DFT results

Ni9MnHf2 (P4/mmm, No. 123) | r2SCAN meta-GGA | volume 12.2 Å³/atom
CaAg2SnS4 (I-42m), electrons | HSE06 + spin-orbit coupling | Seebeck coefficient at 300 K (doping 1e+18 per cm³) -329 μV/K | Seebeck coefficient at 300 K (doping 1e+19 per cm³) -149 μV/K | Seebeck coefficient at 300 K (doping 1e+20 per cm³) -42 μV/K
1L-ZrNBr/1L-PtSSe | r2SCAN+rVV10 | binding energy 13.65 meV/Å² | spacing 3.528 Å | interface dipole -0.099 eV
U2KCs2O7 (Cmcm, No. 63) | r2SCAN+U | electron density of states mass 33 m_e | effective density of conduction states at 300 K 4.7e+21 per cm³ | distance to the next conduction band of its spin 0.00 eV | distance to the conduction bottom of the other spin 0.04 eV | hole density of states mass 30 m_e | effective density of valence states at 300 K 4.2e+21 per cm³
CsAg2InCl6 (R3) | r2SCAN+rVV10 | nearest neighbours (In–Cl) 2.54 Å | nearest neighbours (Ag–Cl) 2.69 Å | nearest neighbours (Cs–Cl) 3.29 Å
SnInAg6 (P-6m2, No. 187) | DFT-LDA | reflectance at 589 nm 76.56 % | refractive index at 589 nm 1.340 | extinction coefficient at 589 nm 4.170 | refractive index at 193 nm 1.019 | extinction coefficient at 193 nm 1.467
RuMgGe (I4mm, No. 107) | r2SCAN meta-GGA | states at the Fermi level 0.10 per eV per atom
AlMn5Ta2B2 (P4/mbm, No. 127) | r2SCAN meta-GGA | elastic constant (C11) 387 GPa | elastic constant (C12) 129 GPa | elastic constant (C13) 125 GPa | elastic constant (C33) 229 GPa | elastic constant (C44) 163 GPa | elastic constant (C66) 129 GPa